Computed values

CS14 (R-3m, #166) by r2SCAN+D3(BJ) -> conventional cell volume (hexagonal axes, 45 atoms) 1151 Å³, volume per atom 25.57 Å³
lithium silver fluoride LiAgF6 (P-31c, #163) by r2SCAN+rVV10 -> cell volume V 196.2 Å³, number of formula units Z 2
aluminum vanadium oxide Al2VO4 (C2/m, #12) by r2SCAN+U -> conventional cell volume 539.3 Å³, number of formula units Z 8
YRuGa (P-62m) by HISS -> volume of the unit cell 164.2 Å³, number of formula units Z 3
Na4Ta3NbO12 (Im-3m) by PBEsol -> unit cell volume 488.1 Å³, number of atoms in the cell 40
strontium iron aluminum oxide Sr2FeAl3O8 (P2_1, #4) by r2SCAN+U -> volume of the unit cell (28 atoms) 393.4 Å³, volume per atom 14.05 Å³
TiHf3O8 (C2/m) by PET-OMAD-S (machine-learned potential) -> volume of the conventional unit cell 284.1 Å³, number of formula units Z 2, volume per atom 11.84 Å³
C13H12ClNO3S (P-1, #2) by r2SCAN+rVV10 -> unit cell volume 639.8 Å³, number of atoms in the cell 62